r2SCAN+D4 run on Bi₂S₃ [#12] finished: net magnetic moment μ = 0.0 μB/atom
DFT-r2SCAN run on GaPt₆Pd₂ [#136] finished: electron occupation of the 4d subshell per palladium atom = 9.2, centre of gravity of the occupied Pd 4d states with respect to the Fermi energy = -2.99 eV, electron occupation of the 5d subshell per platinum atom = 8.9, centre of gravity of the occupied Pt 5d states with respect to the Fermi energy = -3.29 eV, electron occupation of the 4s subshell per gallium atom = 1.1, centre of gravity of the occupied Ga 4s states with respect to the Fermi energy = -7.67 eV
DFT-r2SCAN run on Ru2RhAl3 [P4/mmm] finished: electron occupation of the 4d subshell per ruthenium atom = 7.6, centre of gravity of the occupied Ru 4d states with respect to the Fermi energy = -2.11 eV, electron occupation of the 4d subshell per rhodium atom = 8.5, centre of gravity of the occupied Rh 4d states with respect to the Fermi energy = -2.83 eV, electron occupation of the 3p subshell per aluminum atom = 2.0, centre of gravity of the occupied Al 3p states with respect to the Fermi energy = -3.83 eV
r2SCAN+rVV10 run on WNi7 [P-6m2], Mn substituting for Ni (site 3 of 3), 1 in 21 (remark: doubtful: the cells may be in different spin or electronic states, so their differences needn't come from the stated change) finished: ΔE_sub = -0.1 eV
DFT-r2SCAN run on La₄Si₇ [#20] finished: volume per atom = 23 Å³/atom
r2SCAN+rVV10 run on NaTl3Pu2Se6 [C2/m] finished: volume per atom = 29 Å³/atom
r2SCAN+U run on VMnCuO₄ [#63] finished: specific heat capacity at constant volume c_V (T = 298 K) = 0.587 J/g·K
r2SCAN+rVV10 run on Bi₄Ca [#15] finished: electron occupation of the 6s subshell per bismuth atom = 1.9, centre of gravity of the occupied Bi 6s states with respect to the Fermi energy = -10.90 eV, electron occupation of the 6p subshell per bismuth atom = 3.4, centre of gravity of the occupied Bi 6p states with respect to the Fermi energy = -2.66 eV
DFT-r2SCAN run on Fe₂MnV₃ [#123] finished: bulk resistivity times mean free path along the axis where the product is largest = 14.0 ×10⁻¹⁶ Ω m², charge-current spin polarization P_j = 80 %
r2SCAN with HSE06 band edges run on ordered Ge₀.₂₅Si₀.₇₅O₂ [#154], N atom occupying an O lattice site, site 6c at 0.06 0.85 0.56 (remark: further charges may be stable) finished: PL FWHM (300 K, hole capture, initial charge -1) = 0.79 eV
r2SCAN+rVV10 run on Mg2In2SeS4 [P-3m1] finished: formation energy per atom = -1.1 eV/atom
r2SCAN+rVV10 shifted to the HSE06 gap run on CoTeBr [#160] finished: calculated optical absorption onset relative to E_g = 1.02 eV, direct absorption edge (α = 10 μm⁻¹) = 2.67 eV, direct absorption coefficient at 589 nm = 0.00 per μm, limiting efficiency of a 0.5-micrometre-thick solar cell based on the direct absorption spectrum = 6.1 %